Simulation summary

CsRbZnO2 in C2/m was studied in DFT-r2SCAN, where its total spin moment equals 0.00 μB/formula unit. Within LDA+U, DyCoSi<sub>3</sub> in I4mm, #107 (remark: other calculations of this phase find no net moment) is found to have a total spin moment of 4.94 μB/formula unit. SrCaAl<sub>2</sub>Si<sub>2</sub>N<sub>6</sub> in P1, #1 was studied in DFT-r2SCAN, where its total spin moment equals 0.00 μB/formula unit. SrYPd<sub>2</sub> in Pmmn, #59 was studied in DFT-r2SCAN, where its total spin moment equals 0.00 μB/formula unit. FePt<sub>2</sub>Ag in P4/mmm, #123 was studied in DFT (LDA) (remark: other calculations of this phase find no net moment), where its total spin moment equals 3.24 μB/formula unit. Within mBEEF, ZnMn<sub>2</sub>SnO<sub>6</sub> in R3, #146 is found to have a total spin moment of 8.0 μB/formula unit. L10 NiFe in P4/mmm, #123 was studied in DFT-PBE, where its total spin moment equals 3.27 μB/formula unit. CoNi<sub>3</sub> in Pmmm, #47 was studied in DFT-r2SCAN, where its total spin moment equals 4.0 μB/formula unit.